Calculated properties

r²SCAN+rVV10 predicts that MgSn<sub>4</sub>Te<sub>5</sub> (C2/m) has a B<sub>0</sub> of 47 GPa.
DFT-PBEsol gives YSeO<sub>3</sub>F (P2<sub>1</sub>/m) (+0.75% [100] uniaxial strain) (remark: without LO-TO splitting) a top zone-centre optical mode of 838 cm⁻¹.
DFT-r2SCAN predicts that MoAlSi (P3<sub>2</sub>12) has a reflectivity at 450 nm of 44 %, a reflectivity at 550 nm of 44 %, a reflectivity at 633 nm of 42 % and a reflectivity at 650 nm of 42 %.
DFT-r2SCAN gives Nb<sub>5</sub>W<sub>4</sub>Mn (P4/mmm) a second-order elastic constant C<sub>11</sub> of 335 GPa, a second-order elastic constant C<sub>12</sub> of 131 GPa, a second-order elastic constant C<sub>13</sub> of 136 GPa, a second-order elastic constant C<sub>33</sub> of 334 GPa, a second-order elastic constant C<sub>44</sub> of 50.5 GPa and a second-order elastic constant C<sub>66</sub> of 58.0 GPa.